compound & symmetry & method & magnetization M [μB/atom] \\
\hline
MoRh₂Zn & P4/mmm & r²SCAN & 0.00 \\